First-principles data

formula; symmetry; theory; result
YInV2O8; I-4; GGA-PBEsol; "volume of the unit cell 270.4 Å³; number of atoms in the cell 24"
RuTi2O6; P312; SevenNet-l3i5 (machine-learned potential); "volume of the unit cell 94.71 Å³; number of formula units Z 1"
YSc4N5; C2/m; r²SCAN; "unit cell volume 241.1 Å³; number of formula units Z 2"
HfTi2SnC2Sb; P2/m; r²SCAN; unit-cell volume (14 atoms) 233.5 Å³